Crystal & Symmetry & Functional & Remark & Result \\
\hline
CoSe & P63/mmc & PET-OMat-S (machine-learned potential) & - & volume of the conventional unit cell (Z = 2) 58.99 Å³ \\
TaNb$_4$N$_5$ & C2/m, No. 12 & optB86b-vdW & - & cell volume (20 atoms) 218.8 Å³ \\
Na2Mg2CO & R3m & PBEsol & - & unit cell volume (hexagonal axes) 276.6 Å³; number of atoms in the cell 18 \\
HfNb$_2$TiO$_8$ & P2/m, No. 10 & PBEsol & doubtful & cell volume V 138.8 Å³; number of atoms in the cell 12 \\
ZnTiO$_3$ & P$\bar{1}$, No. 2 & rigid-ion Morse (force field) & - & unit cell volume (Z = 2) 140.7 Å³; volume per atom 14.07 Å³ \\
La$_4$Pb$_3$ & I$\bar{4}$3d, No. 220 & r²SCAN+rVV10 & - & conventional cell volume (Z = 4) 961.0 Å³; volume per atom 34.32 Å³ \\
NbO2 & I41/a & MACE-MPA-0 (machine-learned potential) & - & unit cell volume 585.8 Å³; number of atoms in the cell 48 \\
MgSnO$_3$ & R32, No. 155 & LDA & - & unit-cell volume (hexagonal axes) 330.4 Å³; number of formula units Z 6 \\
YCu$_4$Ag & F$\bar{4}$3m, No. 216 & GAM & - & unit cell volume (Z = 4) 388.7 Å³; volume per atom 16.20 Å³ \\
Co8Cu & I4/mmm & r2SCAN & - & volume of the conventional unit cell 196.2 Å³; number of formula units Z 2 \\
Zr$_6$NiSn$_2$ & P$\bar{6}$2m, No. 189 & GAM & - & unit cell volume 194.7 Å³; number of atoms in the cell 9; volume per atom 21.63 Å³ \\
HfSSe & P3m1, No. 156 & PBE+D3(BJ) & - & cell volume (12 atoms) 274.4 Å³ \\
Zn2InGaO5 & P63/mmc & r2SCAN & - & unit cell volume (Z = 2) 211.0 Å³ \\
RbLuZnSe$_3$ & Cmcm, No. 63 & r²SCAN+rVV10 & - & unit cell volume 651.6 Å³; number of formula units Z 4 \\
AlSb & - & PBE+D3(BJ) & - & volume of the conventional unit cell (Z = 4) 233.4 Å³ \\
HfAuBe & P$\bar{6}$2m, No. 189 & r2SCAN & - & conventional cell volume (Z = 3) 145.2 Å³ \\
HfMoFeCo$_3$Al$_2$ & Pmm2, No. 25 & r2SCAN & - & unit-cell volume (Z = 1) 105.7 Å³ \\
CsSrBrCl$_2$ & P4/mmm, No. 123 & r²SCAN+rVV10 & - & cell volume V 187.3 Å³; number of atoms in the cell 5 \\
TiInO$_3$ & R3c, No. 161 & LDA & - & cell volume V (hexagonal axes) 329.2 Å³; number of atoms in the cell 30; volume per atom 10.97 Å³ \\
HgMg$_4$S$_5$ & I$\bar{4}$m2, No. 119 & AM05 & - & unit-cell volume 466.1 Å³; number of formula units Z 2 \\
Ba$_3$SiCl$_2$ & Immm, No. 71 & PBEsol & - & volume of the conventional unit cell 408.7 Å³; number of formula units Z 2 \\
V$_2$InO$_4$ & I4$_1$/amd, No. 141 & PBE+U & - & cell volume V 344.4 Å³; number of atoms in the cell 28 \\
K$_4$NaMn$_6$Sb$_6$ & I4/mmm, No. 139 & PBE & - & unit cell volume 942.1 Å³; number of formula units Z 2 \\
Al$_8$Te$_2$Se$_3$S$_3$ & P3m1, No. 156 & PBE+D3(BJ) & - & unit cell volume 395.3 Å³; number of formula units Z 1 \\